First-principles data

Q: What does DFT (r2SCAN) give for Cu2ErGa2 in No. 129?
A: The volume of the conventional unit cell (Z = 2) is 164.6 Å³.

Task: estimate the DFT-LDA result for TaMoCN in P3m1.
Answer: volume of the conventional unit cell (12 atoms) 124.2 Å³

Q: What does AM05 give for GaInO3 in No. 161?
A: The volume of the conventional unit cell (hexagonal axes) is 337.5 Å³ and the number of atoms in the cell is 30.

Q: What does r²SCAN+rVV10 give for AsBa3Sb in No. 62?
A: The volume of the conventional unit cell (20 atoms) is 875.4 Å³.

Q: What does DFT (r2SCAN) give for LiNSr in No. 131?
A: The volume of the conventional unit cell (Z = 2) is 108.0 Å³.

Q: What does r²SCAN+rVV10 give for ClFO3 in No. 160?
A: The volume of the conventional unit cell (hexagonal axes) is 235.8 Å³ and the number of atoms in the cell is 15.

Q: What does DFT (r2SCAN) give for Hf2Ni in No. 140?
A: The volume of the conventional unit cell is 212.6 Å³ and the number of atoms in the cell is 12.

Task: estimate the r²SCAN+U result for Na2CdMoF8 in C2/m.
Answer: volume of the conventional unit cell (Z = 2) 347.8 Å³ and volume per atom 14.49 Å³

Task: estimate the DFT (r2SCAN) result for CoGa2Al in Cmcm.
Answer: volume of the conventional unit cell 222.1 Å³ and number of formula units Z 4

Q: What does MACE-MPA-0 (machine-learned potential) give for ordered PbSe0.5Te0.5 in No. 156?
A: The volume of the conventional unit cell (4 atoms) is 165.8 Å³.

Q: What does DFT (PBEsol) give for Ga2In3Sb5 in No. 160?
A: The volume of the conventional unit cell (hexagonal axes) is 965.9 Å³ and the number of formula units Z is 3.

Q: What does DFT (r2SCAN) give for MgRu in P321?
A: The volume of the conventional unit cell (60 atoms) is 955.8 Å³ and the volume per atom is 15.93 Å³.

Task: estimate the DFT (r2SCAN) result for CaPrNi2O6 in R32.
Answer: volume of the conventional unit cell (hexagonal axes, 30 atoms) 317.1 Å³

Q: What does SevenNet-0 (machine-learned potential) give for CLiO3 in No. 167?
A: The volume of the conventional unit cell (hexagonal axes) is 320.8 Å³, the number of formula units Z is 6 and the volume per atom is 10.69 Å³.

Task: estimate the MACE-MPA-0 (machine-learned potential) result for Ca4CoNi3O4 in No. 69.
Answer: volume of the conventional unit cell 772.1 Å³ and number of atoms in the cell 48

Task: estimate the EAM (force field) result for PtAu in P4/mmm.
Answer: volume of the conventional unit cell (2 atoms) 34.09 Å³